DFT results

perovskite LaScO3, scandium interstitial (Sc_i), in the growth that favours it most; r2SCAN with HSE06 band edges; formation energy with Fermi level at valence band top (charge +3): -8.02 eV; formation energy with Fermi level at valence band top (charge +2): -3.75 eV; formation energy with Fermi level at valence band top (charge 0): 5.90 eV; formation energy with Fermi level at valence band top (charge -1): 11.43 eV
Na2PdO2 (Immm, #71), substitutional carbon on the oxygen site (C_O), in the growth that favours it most; r2SCAN with HSE06 band edges; formation energy with Fermi level at valence band top (charge +2): 5.79 eV; formation energy with Fermi level at valence band top (charge +1): 5.49 eV; formation energy with Fermi level at valence band top (charge 0): 6.30 eV; formation energy with Fermi level at valence band top (charge -1): 8.28 eV
ordered CdSiAs0.5P1.5 (C2, #5), substitutional carbon on the arsenic site (C_As), in the growth that favours it most; r2SCAN with HSE06 band edges; formation energy with Fermi level at valence band top (charge +1): 3.51 eV; formation energy with Fermi level at valence band top (charge 0): 3.01 eV; formation energy with Fermi level at valence band top (charge -1): 3.04 eV
Sr2GaGeN (P21/m), Mg on Ga's site, in the growth that favours it most; r2SCAN with HSE06 band edges (remark: further charges may be stable); formation energy with Fermi level at valence band top (charge -1): 0.97 eV
cotunnite-type CaF2, substitutional magnesium on the calcium site (Mg_Ca), in the growth that favours it most; r2SCAN with HSE06 band edges (remark: further charges may be stable); formation energy with Fermi level at valence band top (charge +1): -1.48 eV; formation energy with Fermi level at valence band top (charge -1): 9.98 eV; formation energy with Fermi level at valence band top (charge -2): 19.25 eV
sperrylite (PtAs2), substitutional silicon on the arsenic site (Si_As), in the growth that favours it most; r2SCAN with HSE06 band edges; formation energy with Fermi level at valence band top (charge 0): 0.50 eV; formation energy with Fermi level at valence band top (charge -1): 0.51 eV
Bi3InSn2Se8 (C2/m, #12), substitutional magnesium on the indium site (Mg_In), in the growth that favours it most; r2SCAN+rVV10 with HSE06 band edges; formation energy with Fermi level at valence band top (charge 0): 0.82 eV; formation energy with Fermi level at valence band top (charge -1): 0.82 eV
Ca3Ga2N4 (C2/c, #15), vacant calcium site (Va_Ca), site 4e at 0 0.1 0.25, in the growth that favours it most; r2SCAN with HSE06 band edges; formation energy with Fermi level at valence band top (charge +2): 3.99 eV; formation energy with Fermi level at valence band top (charge -1): 4.29 eV; formation energy with Fermi level at valence band top (charge -2): 4.70 eV
BaLa2O4 (Fd-3m, #227), substitutional praseodymium on the lanthanum site (Pr_La), in the growth that favours it most; r2SCAN with HSE06 band edges; formation energy with Fermi level at valence band top (charge 0): 0.03 eV
Rh2O3(II), substitutional sulfur on the oxygen site (S_O), site 8d at 0.15 0.11 0.39, in the growth that favours it most; r2SCAN with HSE06 band edges; formation energy with Fermi level at valence band top (charge 0): 1.13 eV
BaThBr6 (Pmma, #51), bromine interstitial (Br_i), in the growth that favours it most; r2SCAN+rVV10 with HSE06 band edges; formation energy with Fermi level at valence band top (charge +1): 1.22 eV; formation energy with Fermi level at valence band top (charge 0): 2.57 eV; formation energy with Fermi level at valence band top (charge -1): 3.93 eV
ordered Mg0.5Cd0.5O (R-3m, #166), vacant oxygen site (Va_O), in the growth that favours it most; r2SCAN with HSE06 band edges (remark: further charges may be stable); formation energy with Fermi level at valence band top (charge +2): -2.68 eV; formation energy with Fermi level at valence band top (charge +1): -0.61 eV; formation energy with Fermi level at valence band top (charge 0): 1.68 eV